| Compound | Space group | Method | Net moment per formula unit [μB] |
|---|---|---|---|
| TaFeCa₂O₆ | P2₁/m | PBE+U | 0.00 |